DFT results

1. La3AlVS7 (P63): r2SCAN + SOC μ_orb of V (spins ∥ c) -0.022 μ_B, m_orb(V) for M ∥ a -0.023 μ_B
2. Ti2V2O7 (C2/m): r2SCAN + SOC V orbital moment for magnetization along the b axis -0.031 μ_B
3. ZrCrGe (Pnma): r2SCAN + SOC m_orb(Zr) for M ∥ a -0.005 μ_B
4. MnRhGe (P63/mmc): r2SCAN + SOC μ_orb of Rh (spins ∥ c) 0.002 μ_B, m_orb(Rh) for M ∥ a 0.005 μ_B
5. Zr2Cr3Fe (C2/m): r2SCAN + SOC Zr orbital moment for magnetization along the b axis -0.006 μ_B
6. V5Mn4Rh (P4/mmm): r2SCAN + SOC m_orb(Rh) for M ∥ a 0.027 μ_B
7. FePdCu (C2/m): r2SCAN + SOC Cu orbital moment for magnetization along the b axis 0.005 μ_B
8. Ag2Mn3S6 (C2/m): r2SCAN + SOC Ag orbital moment for magnetization along the b axis 0.016 μ_B
9. CuCrF5 (C2/m): r2SCAN + SOC Cu orbital moment for magnetization along the b axis 0.030 μ_B, Cr orbital moment for magnetization along the b axis -0.026 μ_B, orbital moment μL of Cu for spins parallel to [−0.89 0 1] 0.033 μ_B, orbital moment μL of Cr for spins parallel to [−0.89 0 1] -0.027 μ_B
10. Fe3Co (Imma): r2SCAN + SOC m_orb(Co) for M ∥ a 0.066 μ_B, μ_orb of Co (spins ∥ c) 0.064 μ_B
11. V2Pd3Pt (Pmm2): r2SCAN + SOC μ_orb of Pt (spins ∥ c) 0.013 μ_B
12. Ti4CrIn3 (P4/mmm): r2SCAN + SOC μ_orb of Cr (spins ∥ c) -0.004 μ_B, m_orb(Cr) for M ∥ a -0.004 μ_B
13. NbWNi14 (P4/mmm): r2SCAN + SOC μ_orb of Nb (spins ∥ c) -0.002 μ_B, m_orb(Nb) for M ∥ a -0.001 μ_B
14. Y2CoGe2 (C2/m): r2SCAN + SOC Co orbital moment for magnetization along the b axis 0.067 μ_B
15. Hf2Fe3Sn (P63/mmc): r2SCAN + SOC μ_orb of Fe (spins ∥ c) 0.058 μ_B, m_orb(Fe) for M ∥ a 0.071 μ_B
16. Ag2CuPtO4 (P2/m): r2SCAN + SOC orbital moment μL of Cu for spins parallel to [1 0 0.22] 0.016 μ_B, Cu orbital moment for magnetization along the b axis 0.016 μ_B
17. CrNi2Rh5 (I4/mmm): r2SCAN + SOC μ_orb of Cr (spins ∥ c) 0.010 μ_B, μ_orb of Ni (spins ∥ c) 0.071 μ_B, m_orb(Ni) for M ∥ a 0.053 μ_B
18. VS2Br2 (P-1): r2SCAN + SOC orbital moment μL of V for spins parallel to [0.95 1 0.02] -0.002 μ_B, orbital moment μL of V for spins parallel to [1 −0.73 0.17] -0.003 μ_B
19. Mn2Pd3Cu2 (C2/m): r2SCAN + SOC Cu orbital moment for magnetization along the b axis 0.003 μ_B
20. Mn2HfAl (Fm-3m): r2SCAN + SOC m_orb(Mn) for M ∥ a -0.021 μ_B, m_orb(Hf) for M ∥ a -0.033 μ_B
21. Li3SrFeN3 (R-3): r2SCAN + SOC μ_orb of Fe (spins ∥ c) -0.015 μ_B, m_orb(N) for M ∥ a 0.001 μ_B
22. Hf2ZrCo (P4/mmm): r2SCAN + SOC μ_orb of Hf (spins ∥ c) -0.002 μ_B, μ_orb of Co (spins ∥ c) 0.065 μ_B, m_orb(Co) for M ∥ a 0.067 μ_B
23. Mn2Pt8P (P4/mmm): r2SCAN + SOC μ_orb of P (spins ∥ c) -0.003 μ_B
24. clinopyroxene NaGe2VO6: r2SCAN + SOC V orbital moment for magnetization along the b axis -0.040 μ_B